Calculated properties

1. ordered BaIn0.5Ga3.5 (space group P-4m2, no. 115): DFT (r2SCAN) avg. Bader charge (Ba) 1.22 e, avg. Bader charge (In) -0.10 e, avg. Bader charge (Ga) -0.34 e
2. Li2C2O2N8·4H2O (space group P-1, no. 2): r2SCAN+rVV10 avg. Bader charge (Li) 0.91 e, avg. Bader charge (C) 1.05 e, avg. Bader charge (O) -1.08 e, avg. Bader charge (N) -0.30 e, avg. Bader charge (H) 0.62 e
3. MgRh2PtB (space group P4/mmm, no. 123): DFT (r2SCAN) avg. Bader charge (Mg) 1.64 e, avg. Bader charge (Rh) -0.45 e, avg. Bader charge (Pt) -0.86 e, avg. Bader charge (B) 0.12 e
4. barium disilicide (space group P6/mmm, no. 191): DFT (r2SCAN) avg. Bader charge (Ba) 1.13 e, avg. Bader charge (Si) -0.57 e
5. Sr5Bi3F (space group I4/mcm, no. 140): r2SCAN+rVV10 avg. Bader charge (Sr) 1.39 e, avg. Bader charge (Bi) -2.02 e, avg. Bader charge (F) -0.91 e
6. C2H7N4O5PZn (space group P2_1/c, no. 14): r2SCAN+rVV10 avg. Bader charge (Zn) 1.39 e, avg. Bader charge (C) 1.94 e, avg. Bader charge (P) 3.86 e, avg. Bader charge (O) -1.47 e, avg. Bader charge (N) -1.33 e, avg. Bader charge (H) 0.51 e
7. RbNaSe3 (space group Cmc2_1, no. 36): r2SCAN+rVV10 avg. Bader charge (Rb) 0.80 e, avg. Bader charge (Na) 0.85 e, avg. Bader charge (Se) -0.55 e
8. C5H5Br3GaN (space group P2_1/c, no. 14): r2SCAN+rVV10 avg. Bader charge (N) -1.41 e, avg. Bader charge (H) 0.11 e, avg. Bader charge (Ga) 1.49 e, avg. Bader charge (C) 0.20 e, avg. Bader charge (Br) -0.54 e
9. Cs3Pb2CuCl9 (space group C2/m, no. 12): r2SCAN+U+rVV10 avg. Bader charge (Cs) 0.89 e, avg. Bader charge (Pb) 1.32 e, avg. Bader charge (Cu) 1.01 e, avg. Bader charge (Cl) -0.70 e
10. Co2Ni (space group I41/amd): DFT (r2SCAN) avg. Bader charge (Co) 0.09 e, avg. Bader charge (Ni) -0.19 e
11. BaCa2RhO5 (space group Immm): DFT (r2SCAN) avg. Bader charge (Ba) 1.56 e, avg. Bader charge (Ca) 1.56 e, avg. Bader charge (Rh) 1.58 e, avg. Bader charge (O) -1.25 e
12. ScNbIr2Bi2 (space group Pmn2_1, no. 31): DFT (r2SCAN) avg. Bader charge (Sc) 1.59 e, avg. Bader charge (Nb) 1.39 e, avg. Bader charge (Ir) -1.55 e, avg. Bader charge (Bi) 0.06 e